Simulation summary

[r2SCAN] Bi6O12Te [R-3]: CBM effective mass = 1.10 m0
[r2SCAN] Cs2Pu3O8(TeO3)2 [P-1]: CBM effective mass = 29.00 m0
[r2SCAN] F6KNaPb [P-31c]: CBM effective mass = 1.30 m0
[MS1] CaO6Sc2Ti [R-3]: CBM effective mass = 3.51 m0
[r2SCAN] Al3RhS6 [R-3]: CBM effective mass = 0.81 m0
[PBEsol] In2BrCl [P4/mmm], 1 + 1 superlattice: CBM effective mass = 0.28 m0
[TASK] LuO6SbZn2 [R3]: CBM effective mass = 0.35 m0
[r2SCAN+rVV10] C16H14N2OS2 [C2]: CBM effective mass = 12.00 m0